DFT results

| compound | symmetry | measured | functional | formation energy from the elements [eV per atom] |
|---|---|---|---|---|
| orthorhombic InS | Pnnm | formation enthalpy -138.1 kJ/mol, or -0.7157 eV/atom (298.15 K) | LDA | -0.65 |
| Ba2Zn3Ga | Cm | - | r²SCAN | -0.30 |